tetragonal ZrPt8 in I4/mmm, tetragonal
functional: PET-OMat-S (machine-learned potential)
formation energy: -0.52 eV/atom

tetragonal Tl2BeGeTe4 in I-42m, tetragonal
functional: DFT (r2SCAN)
formation energy: -0.29 eV/atom

trigonal CsLiPdF6 in P312, trigonal
functional: hybrid DFT (HSE06)
remark: doubtful: it includes the strain energy of another functional's geometry
formation energy: -2.19 eV/atom

triclinic C6H11NSe5 in P1, triclinic
functional: r²SCAN+D3(BJ)
formation energy: 0.04 eV/atom

Ba2SrSc in F-43m
functional: rev-vdW-DF2
formation energy: 0.27 eV/atom

tetragonal VRh2Ga in I4/mmm, tetragonal
functional: MACE-MPA-0 (machine-learned potential)
formation energy: -0.57 eV/atom

monoclinic Cr3W6Re2 in C2/m, monoclinic
functional: rVV10
remark: doubtful: it includes the strain energy of another functional's geometry
formation energy: 0.12 eV/atom

cubic strontium metagermanate (SrGeO3) in Pm-3m, cubic
functional: revPBE
formation energy: -1.97 eV/atom